Simulation summary

crystal & space group & functional & result & experimental value \\
\hline
tetragonal ZrIn$_{2}$Al & I4/mmm, no. 139 & r²SCAN & shear elastic modulus 65.1 GPa; Young's modulus (Y) 158 GPa; negative ratio of transverse to axial strain 0.22; density 7.00 g/cm^3; modulus of hydrostatic compression 92.5 GPa; universal anisotropy 0.43 & - \\
tetragonal Cu$_{2}$MgMnS$_{4}$ & I$\bar{4}$2m, no. 121 & r²SCAN & shear elastic modulus 17.9 GPa; Young's modulus (Y) 49.6 GPa; negative ratio of transverse to axial strain 0.38; density 3.60 g/cm^3; modulus of hydrostatic compression 70.7 GPa; universal anisotropy 1.4 & - \\
NiAs-type CrTe & P63/mmc & r²SCAN & shear elastic modulus 20.1 GPa; Young's modulus (Y) 54.7 GPa; negative ratio of transverse to axial strain 0.36; density 6.28 g/cm^3; modulus of hydrostatic compression 65.4 GPa; universal anisotropy 0.26 & bulk modulus 45.2 GPa \\
monoclinic Ba$_{6}$BiTe$_{2}$I$_{3}$ & C2/m, no. 12 & r2SCAN+rVV10 & shear elastic modulus 14.6 GPa; Young's modulus (Y) 37.3 GPa; negative ratio of transverse to axial strain 0.27; density 5.33 g/cm^3; modulus of hydrostatic compression 27.4 GPa; universal anisotropy 3.0 & - \\
monoclinic Pt$_{6}$Si$_{5}$ & P2$_{1}$/m, no. 11 & r²SCAN & shear elastic modulus 77.9 GPa; Young's modulus (Y) 207 GPa & - \\
trigonal AgAuSc$_{2}$O$_{4}$ & P$\bar{3}$m1, no. 164 & r²SCAN & shear elastic modulus 41 GPa; Young's modulus (Y) 112 GPa & - \\
Ca3SeS2 & P-3m1 & r²SCAN & shear elastic modulus 40.6 GPa; Young's modulus (Y) 98.8 GPa; negative ratio of transverse to axial strain 0.22; density 3.03 g/cm^3; modulus of hydrostatic compression 58.0 GPa; universal anisotropy 0.25 & - \\
monoclinic C$_{6}$H$_{16}$Cl$_{2}$N$_{2}$O$_{3}$ & P2$_{1}$, no. 4 & r2SCAN+rVV10 & shear elastic modulus 4.2 GPa; Young's modulus (Y) 11.8 GPa; negative ratio of transverse to axial strain 0.40; density 1.39 g/cm^3; modulus of hydrostatic compression 18.7 GPa; universal anisotropy 1.1 & - \\